DFT results

Formula; Symmetry; Functional; Remark; Total magnetic moment [μB/formula unit]
Ba1 Hf1 S6 Sb1 Sc1; Pc, no. 7; HSEsol; -; 0.00
KFeSe2; C2/c; PBE; -; 0.00
As2 O22 P4 Pb1 Sb2; R3̄, no. 148; r²SCAN+rVV10; -; 0.00
Mn2 O8 P2 Rb1; P1̄, no. 2; r²SCAN; -; 0.00
Al4 Eu6 Pt13; Im3̄m, no. 229; PBE+U; another spin order may be lower; 42.14
YHI2; P63/mmc; r²SCAN+D4; -; 0.00
Co2 Fe3 Ni1; P3̄m1, no. 164; PBE; -; 12.64
Ga1 Mo2 Nb1; P4₂/mmc, no. 131; r²SCAN+rVV10; -; 0.00
Nb1 Pd2 Zn1; P4/mmm, no. 123; r²SCAN; -; 0.00
Hf1 N3 Ta1; P6/mmm, no. 191; r²SCAN; -; 0.00
Cs1 Fe1 Sb1; P4/nmm, no. 129; HSE06; -; 0.00
H4 Pd3; P4̄3m, no. 215; r²SCAN; -; 0.00
B1 Na1 O2; R3̄c, no. 167; r²SCAN; -; 0.00
Cu2 Ni1 Pt1; C2/m, no. 12; r²SCAN; -; 0.41
Co1 Fe1 Mn1; I4mm, no. 107; PBE; -; 6.29
Ni5 Zn1; P6/mmm, no. 191; HSE06; another spin order may be lower; 3.10
Fe4 Ru1 V5; P4/mmm, no. 123; BLYP; -; 3.60
Cl5 Mn1 Ti1; P2/c, no. 13; r²SCAN+U; the magnetic order is undecided; 6.00
O12 V6 W1; R3̄, no. 148; HSE06; other calculations of this phase find no net moment; 12.00
ZnInSbTe; Cc; r²SCAN+rVV10; -; 0.00
Bi1 S3 Sc1; P2₁/m, no. 11; r²SCAN+D4; -; 0.00
Sc2CoAgSn2; Pmc21; r²SCAN+rVV10; -; 0.00
Cs1 F6 Fe1; R3̄, no. 148; HSE06; the magnetic order is undecided; 0.00
Li6 O2 Te1; Fm3̄m, no. 225; HSE06; -; 0.00